Simulation summary

formula	symmetry	functional	result
HfZr3	Imm2	DFT (r2SCAN)	plasma frequency 3.96 eV; root-mean-square Fermi velocity 4.48 ×10⁵ m/s; electrical resistivity times electron MFP 15.0 ×10⁻¹⁶ Ω m²; min. plasma freq. 3.93 eV; ωp,max 4.00 eV; product of resistivity and electron mean free path along the most favourable axis 13.2 ×10⁻¹⁶ Ω m²
PtAl4B	I41/amd	DFT (r2SCAN)	plasma frequency 4.73 eV; root-mean-square Fermi velocity 6.36 ×10⁵ m/s; electrical resistivity times electron MFP 15.5 ×10⁻¹⁶ Ω m²; min. plasma freq. 4.46 eV; ωp,max 5.24 eV; product of resistivity and electron mean free path along the most favourable axis 13.9 ×10⁻¹⁶ Ω m²
CuAu6	R-3m	DFT (r2SCAN)	plasma frequency 8.55 eV; root-mean-square Fermi velocity 13.1 ×10⁵ m/s; electrical resistivity times electron MFP 8.95 ×10⁻¹⁶ Ω m²; min. plasma freq. 8.40 eV; ωp,max 8.62 eV; product of resistivity and electron mean free path along the most favourable axis 8.84 ×10⁻¹⁶ Ω m²
BaIn11	I41/amd	DFT (r2SCAN)	plasma frequency 3.92 eV; root-mean-square Fermi velocity 6.07 ×10⁵ m/s; electrical resistivity times electron MFP 22.0 ×10⁻¹⁶ Ω m²; min. plasma freq. 3.83 eV; ωp,max 4.10 eV; product of resistivity and electron mean free path along the most favourable axis 20.4 ×10⁻¹⁶ Ω m²
Ti6NbIn	Pm-3	DFT (r2SCAN)	plasma frequency 2.34 eV; root-mean-square Fermi velocity 1.87 ×10⁵ m/s; electrical resistivity times electron MFP 17.7 ×10⁻¹⁶ Ω m²
AgZn4Ga	F-43m	DFT (r2SCAN)	plasma frequency 6.91 eV; root-mean-square Fermi velocity 11.1 ×10⁵ m/s; electrical resistivity times electron MFP 11.9 ×10⁻¹⁶ Ω m²
ζ′-Au5Sn	-	DFT (r2SCAN)	plasma frequency 6.62 eV; root-mean-square Fermi velocity 10.6 ×10⁵ m/s; electrical resistivity times electron MFP 12.3 ×10⁻¹⁶ Ω m²; min. plasma freq. 6.01 eV; ωp,max 6.90 eV; product of resistivity and electron mean free path along the most favourable axis 11.2 ×10⁻¹⁶ Ω m²
Fe2Ni8Ge	C2/m	DFT (r2SCAN)	plasma frequency 4.83 eV; root-mean-square Fermi velocity 3.79 ×10⁵ m/s; electrical resistivity times electron MFP 10.7 ×10⁻¹⁶ Ω m²; min. plasma freq. 4.54 eV; ωp,max 5.20 eV; product of resistivity and electron mean free path along the most favourable axis 8.38 ×10⁻¹⁶ Ω m²